Computed values

triclinic C14H24N6Rb2 (space group P-1) | r2SCAN+rVV10 | elastic constant C24: -0.8 GPa | elastic constant C25: 0.6 GPa | elastic constant C26: 4.5 GPa | elastic constant C34: 0.7 GPa | elastic constant C35: 0.0 GPa | elastic constant C36: -2.7 GPa
triclinic Mn13Fe2 (space group P-1) | DFT-r2SCAN | elastic constant C24: -4.0 GPa | elastic constant C25: -6.2 GPa | elastic constant C26: 28.2 GPa | elastic constant C34: 1.2 GPa | elastic constant C35: 2.9 GPa | elastic constant C36: -15.3 GPa
La8Sn5Bi (space group I-4) | DFT-r2SCAN | elastic constant C11: 94.3 GPa | elastic constant C12: 27.3 GPa | elastic constant C13: 26.8 GPa | elastic constant C33: 94.6 GPa | elastic constant C44: 22.8 GPa | elastic constant C66: 23.1 GPa
PrRhGe3 (space group I4mm) | DFT-r2SCAN | elastic constant C11: 179 GPa | elastic constant C12: 68.4 GPa | elastic constant C13: 74.5 GPa | elastic constant C33: 173 GPa | elastic constant C44: 45.5 GPa | elastic constant C66: 47.6 GPa
trigonal La3In2Sn (space group P-3m1) | DFT-r2SCAN | elastic constant C11: 81.3 GPa | elastic constant C12: 46.2 GPa | elastic constant C13: 31.2 GPa | elastic constant C33: 86.5 GPa | elastic constant C44: 14.3 GPa | elastic constant C14: 14.1 GPa
tetragonal Cd2GeSiAs4 (space group I-4) | r2SCAN+rVV10 | elastic constant C16: 0.4 GPa
tetragonal Zr6CoPd (space group I4/mmm) | DFT-r2SCAN | elastic constant C11: 163 GPa | elastic constant C12: 89.1 GPa | elastic constant C13: 89.3 GPa | elastic constant C33: 132 GPa | elastic constant C44: 65.4 GPa | elastic constant C66: 59.0 GPa
Y2CuAs (space group Amm2) | DFT-r2SCAN | elastic constant C11: 148 GPa | elastic constant C12: 59.3 GPa | elastic constant C13: 52.2 GPa | elastic constant C22: 139 GPa | elastic constant C23: 50.9 GPa | elastic constant C33: 147 GPa
monoclinic Y2PtSn2 (space group C2/m) | DFT-r2SCAN | elastic constant C46: 2.1 GPa
MnPt3Cu (space group Cmcm) | DFT-r2SCAN | elastic constant C11: 288 GPa | elastic constant C12: 163 GPa | elastic constant C13: 188 GPa | elastic constant C22: 264 GPa | elastic constant C23: 169 GPa | elastic constant C33: 284 GPa
monoclinic GaP3O9 (space group Cc) | DFT-r2SCAN | elastic constant C11: 148 GPa | elastic constant C12: 47.9 GPa | elastic constant C13: 23.8 GPa | elastic constant C22: 158 GPa | elastic constant C23: 42.1 GPa | elastic constant C33: 113 GPa
monoclinic Ta2SeS2 (space group P21/m) | DFT-r2SCAN | elastic constant C44: 63.5 GPa | elastic constant C55: 55.9 GPa | elastic constant C66: 45.2 GPa | elastic constant C15: 10.2 GPa | elastic constant C25: 5.6 GPa | elastic constant C35: 21.8 GPa
C3H9N9O2 (space group P21) | r2SCAN+rVV10 | elastic constant C46: -0.9 GPa
tetragonal Sc2MgIr4In (space group P4/mmm) | DFT-r2SCAN | elastic constant C11: 305 GPa | elastic constant C12: 100 GPa | elastic constant C13: 136 GPa | elastic constant C33: 276 GPa | elastic constant C44: 103 GPa | elastic constant C66: 66.7 GPa
triclinic Nb2O5 (space group P1) | DFT-r2SCAN | elastic constant C45: 0.1 GPa | elastic constant C46: -0.1 GPa | elastic constant C56: 0.4 GPa
monoclinic ordered Hf0.5Ti0.5Ni (space group P21/m) | DFT-r2SCAN | elastic constant C46: 2.6 GPa
triclinic AlC3NH8Cl2 (space group P-1) | r2SCAN+rVV10 | elastic constant C45: -1.2 GPa | elastic constant C46: -0.7 GPa | elastic constant C56: 0.0 GPa
monoclinic Fe2Pd6Au (space group C2/m) | DFT-r2SCAN | elastic constant C44: 84.7 GPa | elastic constant C55: 49.6 GPa | elastic constant C66: 83.1 GPa | elastic constant C15: 15.1 GPa | elastic constant C25: 2.2 GPa | elastic constant C35: -29.3 GPa
rhombohedral Pd3CuGa4 (space group R3) | DFT-r2SCAN | elastic constant C15: 0.8 GPa
tetragonal HfNbGa6 (space group P4/mmm) | DFT-r2SCAN | elastic constant C11: 239 GPa | elastic constant C12: 99.7 GPa | elastic constant C13: 52.2 GPa | elastic constant C33: 242 GPa | elastic constant C44: 90.2 GPa | elastic constant C66: 131 GPa
monoclinic NiPd4In (space group C2/m) | DFT-r2SCAN | elastic constant C11: 253 GPa | elastic constant C12: 142 GPa | elastic constant C13: 102 GPa | elastic constant C22: 229 GPa | elastic constant C23: 121 GPa | elastic constant C33: 265 GPa
La3RhAl (space group C2/m) | DFT-r2SCAN | elastic constant C11: 62.0 GPa | elastic constant C12: 18.8 GPa | elastic constant C13: 36.0 GPa | elastic constant C22: 87.8 GPa | elastic constant C23: 34.4 GPa | elastic constant C33: 58.0 GPa
La3GaOS5 (space group Pnma) | DFT-r2SCAN | elastic constant C44: 46.5 GPa | elastic constant C55: 35.7 GPa | elastic constant C66: 43.4 GPa
orthorhombic TmCoSn (space group Pnma) | DFT-r2SCAN | elastic constant C44: 56.1 GPa | elastic constant C55: 57.1 GPa | elastic constant C66: 55.9 GPa
MnSnTeO6 (space group P321) | r2SCAN+U | elastic constant C11: 269 GPa | elastic constant C12: 117 GPa | elastic constant C13: 109 GPa | elastic constant C33: 188 GPa | elastic constant C44: 63.5 GPa | elastic constant C14: 2.1 GPa
tetragonal YMg2Sn2 (space group P4/mmm) | DFT-r2SCAN | elastic constant C11: 95.6 GPa | elastic constant C12: 29.3 GPa | elastic constant C13: 38.3 GPa | elastic constant C33: 104 GPa | elastic constant C44: 7.1 GPa | elastic constant C66: 30.5 GPa
hexagonal BaTiO3 (space group P63/mmc) | DFT-r2SCAN | elastic constant C11: 279 GPa | elastic constant C12: 93.6 GPa | elastic constant C13: 83.6 GPa | elastic constant C33: 321 GPa | elastic constant C44: 68.0 GPa
half-Heusler HfPtSn | DFT-r2SCAN | elastic constant C11: 236 GPa | elastic constant C12: 113 GPa | elastic constant C44: 83.1 GPa
La3In2Al (space group P-3m1) | DFT-r2SCAN | elastic constant C11: 99.0 GPa | elastic constant C12: 34.4 GPa | elastic constant C13: 22.1 GPa | elastic constant C33: 111 GPa | elastic constant C44: 21.5 GPa | elastic constant C14: -15.4 GPa
cubic Mg3N2 | DFT-r2SCAN | elastic constant C11: 218 GPa | elastic constant C12: 69.8 GPa | elastic constant C44: 94.3 GPa
monoclinic La2ScGa2 (space group C2/m) | DFT-r2SCAN | elastic constant C11: 60.0 GPa | elastic constant C12: 48.4 GPa | elastic constant C13: 28.6 GPa | elastic constant C22: 87.7 GPa | elastic constant C23: 37.1 GPa | elastic constant C33: 94.7 GPa
tetragonal ScZrRuAl (space group P4mm) | DFT-r2SCAN | elastic constant C11: 224 GPa | elastic constant C12: 76.2 GPa | elastic constant C13: 100 GPa | elastic constant C33: 141 GPa | elastic constant C44: 82.8 GPa | elastic constant C66: 85.5 GPa